Calculated properties

intermetallic Sc4Pt2AgGa [R-3m]
functional: r²SCAN
remark: metallic, and in good metals electrons carry most of the heat
bulk-to-shear modulus ratio: 2.77
longitudinal sound velocity vL: 4.56 km s⁻¹
sound velocity vT (shear mode): 2.25 km s⁻¹
average acoustic velocity: 2.53 km s⁻¹
Debye temperature TD: 285 K
κL,min: 0.72 W/m-K

Bi1 Ca1 I1 O2 [Cmcm]
functional: r²SCAN
bulk-to-shear modulus ratio: 2.09
longitudinal sound velocity vL: 3.44 km s⁻¹
sound velocity vT (shear mode): 1.86 km s⁻¹
average acoustic velocity: 2.08 km s⁻¹
Debye temperature TD: 222 K
κL,min: 0.51 W/m-K